{"compound": "Ti0.56Co0.44 amorphous alloy", "method": "r2SCAN", "remark": "a learned potential made the glass", "dens. [g/cm^3]": 6.367, "CN_avg": 12.53, "average bond distance [Å]": 2.706, "energy of formation from the elements [eV atom⁻¹]": -0.138}